Calculated properties

Task: estimate the DFT-PBEsol result for B2 O10 Pb4 S1 (P21/c, monoclinic).
Answer: theoretical bandgap energy 3.0 eV
Experimentally, it has a band gap of 4.03 eV (monoclinic).

Q: What does r2SCAN+SOC give for conduction electrons in Ge1 O8 Ti3 (C222, orthorhombic)?
A: The thermoelectric power at 900 K and a carrier density of 1e+18 cm⁻³ is -701 uV/K, the thermoelectric power at 900 K and a carrier density of 1e+19 cm⁻³ is -503 uV/K, the thermoelectric power at 900 K and a carrier density of 1e+20 cm⁻³ is -305 uV/K and the thermoelectric power at 900 K and a carrier density of 1e+21 cm⁻³ is -119 uV/K.

Task: estimate the DFT (r2SCAN) result for As1 Ca4 O1 Sb1 (I4mm, tetragonal).
Answer: in-plane electron effective mass m*ab 0.22 m_0 and effective mass of electrons along the crystallographic c axis 1.1 m_0

Q: What does DFT (r2SCAN) give for Hf1 Ti2 Zr6 (P6/mmm, hexagonal)?
A: The reflectance at a wavelength of 450 nm is 59 %, the reflectance at a wavelength of 550 nm is 57 %, the reflectance at a wavelength of 633 nm is 56 % and the reflectance at a wavelength of 650 nm is 55 %.

Q: What does rVV10 give for Bi1 Ge1 Se3 (P-31m, trigonal)?
A: The bulk modulus K is 29 GPa.

Task: estimate the WC result for a (11-20) slab of Mg1 Pb2 S2 Se1 (P3m1, trigonal) (film thickness 10.1 Å) (remark: doubtful: it includes the strain energy of another functional's geometry).
Answer: surface formation energy 0.6 J m⁻²

Q: What does DFT (r2SCAN) give for Pt9 Ti1 Y2 (P4/mmm, tetragonal)?
A: The EFG Vzz (Y) is 0.66 ×10²¹ V/m², the η of the EFG at Y is 0.00, the EFG Vzz (Ti) is -1.10 ×10²¹ V/m², the η of the EFG at Ti is 0.00, the magnitude of CQ(Ti) is 6.55 MHz and the highest zero-field quadrupole resonance frequency of the Ti nuclei is 1.40 MHz.

Task: estimate the hybrid DFT (HSE06) result for ScRhSe3 (R3c).
Answer: theoretical direct gap Eg^dir 0.86 eV

Task: estimate the hybrid DFT (HSE06) result for Cl_Se in HfSe3 (hafnium triselenide) (P21/m, monoclinic) (reduced coordinates (0.74, 0.25, 0.45), position 2e) (remark: further charges may be stable).
Answer: trap level Et − Ev (+/0) 0.90 eV and trap depth Ec − Et (+/0) 0.04 eV

Task: estimate the DFT (r2SCAN) result for Cr2 V3 W3 (Immm, orthorhombic).
Answer: volume 14 Å^3/atom

Q: What does DFT-PBEsol give for Te_In⁰ in a sheet of In1 Sb2 Te4 (28-atom supercell, elemental reference states) (remark: doubtful)?
A: The ΔEf is 1.0 eV.

Task: estimate the hybrid DFT (HSE06) result for delafossite LaCuO2 (R-3m) (+2.4% biaxial strain in the (0001) plane).
Answer: min. optical phonon freq. at Γ (imag. as negative) 110.0 cm^-1

Task: estimate the DFT (r2SCAN) result for Ba2GaSbO6 (Fm-3m).
Answer: mean atoms-in-molecules (AIM) charge on Ba 1.58 e, mean atoms-in-molecules (AIM) charge on Ga 2.04 e, mean atoms-in-molecules (AIM) charge on Sb 3.02 e and mean atoms-in-molecules (AIM) charge on O -1.37 e

Q: What does r2SCAN+rVV10 give for In2 Sn1 Te4 Th1 (P2/m, monoclinic)?
A: The Sn 5s electron count per atom (filled states) is 1.9, the normalized first moment of the occupied Sn 5s projected density of states about the VBM is -6.33 eV, the Sn 5p electron count per atom (filled states) is 1.9, the Te 5s electron count per atom (filled states) is 1.7, the normalized first moment of the occupied Te 5s projected density of states about the VBM is -11.48 eV and the Te 5p electron count per atom (filled states) is 4.3.

Q: What does DFT-PBEsol give for Ba2 Cu3 (R-3m, rhombohedral)?
A: The formation energy is 0.1 eV/atom.

Q: What does DFT (r2SCAN) give for Al1 Co5 (Cmmm, orthorhombic)?
A: The CIE 1976 lightness is 82 and the a* coordinate in CIELAB color space is 1.

Q: What does DFT (r2SCAN) give for As1 Zn1 Zr2 (P21/m, monoclinic)?
A: The unscreened plasma frequency is 3.57 eV, the square root of the mean-square Fermi velocity is 4.61 ×10⁵ m/s, the bulk resistivity × electron mean free path is 18.2 ×10⁻¹⁶ Ω m², the ωp,min is 2.39 eV, the maximum plasma frequency is 4.82 eV and the ρ × λ (best axis) is 10.0 ×10⁻¹⁶ Ω m².

Task: estimate the r2SCAN+rVV10 result for C12H24Cl2CuMn2N4O8 (P-1, triclinic).
Answer: average phonon frequency of the Cl atoms 139 cm^-1

Q: What does r2SCAN with HSE06 band edges give for interstitial H in Ag2B2SeS3 (C2) (in the growth that favours it most)?
A: The defect formation energy at the valence band maximum (q = +1) is 0.62 eV, the defect formation energy at the valence band maximum (q = 0) is 2.43 eV and the defect formation energy at the valence band maximum (q = -1) is 2.65 eV.

Q: What does r2SCAN with HSE06 band edges give for the Cd2SeTe(001)/W interface (remark: this method failed a lab check: a barrier's change between two contacts on one III–V crystal; this method failed a lab check: a barrier's change between two nitrides or other such compounds on Si or Ge)?
A: The ΦBp is 0.76 eV.

Task: estimate the DFT (r2SCAN) result for Ga7S10 (R32) (remark: signs depend on the cell's orientation).
Answer: linear electro-optic coefficient r11 0.45 pm/V and linear electro-optic coefficient r41 0.36 pm/V

Task: estimate the DFT (r2SCAN) result for Ga4 Ni1 Pd1 Sc2 (Amm2, orthorhombic).
Answer: imaginary part of the interband dielectric function at 0.5 eV 40, imaginary part of the interband dielectric function at 0.75 eV 25, imaginary part of the interband dielectric function at 1 eV 25, imaginary part of the interband dielectric function at 1.25 eV 28, imaginary part of the interband dielectric function at 1.5 eV 26 and imaginary part of the interband dielectric function at 2 eV 19

Q: What does DFT (r2SCAN) give for Ga2 Rh3 Ti1 (Cmmm, orthorhombic)?
A: The modulus of rigidity is 68.1 GPa, the Young's modulus E is 184 GPa, the Poisson's ratio ν is 0.35, the mass density is 9.85 g/cc, the bulk modulus is 211 GPa and the universal anisotropy index A^U is 1.8.

Q: What does evGW@r2SCAN give for AlTaO4 (aluminum orthotantalate) (I41/a, tetragonal)?
A: The theoretical min. direct gap is 6.142 eV.

Task: estimate the DFT (r2SCAN) result for Fe1 Mn2 Nb3 (P4/mmm, tetragonal).
Answer: imaginary part of the interband dielectric function at 0.5 eV 55, imaginary part of the interband dielectric function at 0.75 eV 33, imaginary part of the interband dielectric function at 1 eV 29, imaginary part of the interband dielectric function at 1.25 eV 37, imaginary part of the interband dielectric function at 1.5 eV 39 and imaginary part of the interband dielectric function at 2 eV 38

Q: What does r2SCAN+D3(BJ) give for Ag1 Au1 S2 (C2/m, monoclinic)?
A: The min. optical phonon freq. at Γ (imag. as negative) is 41.09 cm^-1.

Task: estimate the PBE0 result for spinel ZnCr2Se4.
Answer: theoretical bandgap energy 1.8 eV
As measured, it has an optical gap of 1.28 eV (spinel, optical measurement).

Task: estimate the r2SCAN+rVV10 result for C3H7FeN2O2S (P-1).
Answer: bulk modulus K 11 GPa

Task: estimate the DFT (r2SCAN) result for Ti3 W1 (P21/m, monoclinic).
Answer: imaginary part of the interband dielectric function at 3 eV 16 and imaginary part of the interband dielectric function at 5 eV 11

Task: estimate the DFT (r2SCAN) result for B on Ga's site next to interstitial Ga in wurtzite GaN (P63mc) (remark: B_Ga–Ga_i(+3) has rearranged away from the named sites).
Answer: trap level Et − Ev (3+/+) 1.25 eV

Task: estimate the a search for other structures (r2SCAN, from learned potentials' guesses) result for C2 Ta1 Ti1 (P4/mmm, tetragonal).
Answer: energy of the lowest competing structure found in a search relative to this crystal -2 meV atom⁻¹

Q: What does DFT (LDA) give for Co1 Cu3 Sc4 (P4/mmm, tetragonal) ((001)-plane biaxial strain: -2.4%)?
A: The density of states N(E) averaged over approximately EF ± 0.2 eV is 0.768 states/eV per atom, the spin polarization near the Fermi level is 0.04 % and the ⟨σ∥⟩ (tension positive) is -3.191 GPa.